First-principles data

r2SCAN meta-GGA predicts that Ir4Cu3CaO12 (space group Im-3) has an electric field gradient (EFG) Vzz at calcium nuclei of 0.00 ×10²¹ V/m², an electric field gradient (EFG) Vzz at copper nuclei of -5.53 ×10²¹ V/m², a η of the EFG at Cu of 0.47, a magnitude of the Cu quadrupole coupling constant of 29.4 MHz, a highest zero-field quadrupole resonance frequency of the Cu nuclei of 15.2 MHz and an electric field gradient (EFG) Vzz at oxygen nuclei of -10.8 ×10²¹ V/m².
r2SCAN meta-GGA gives hafnium diffusing interstitially in Ge (2+ charge state, unpaired electrons: 2) a three-dimensional migration energy of 1.54 eV.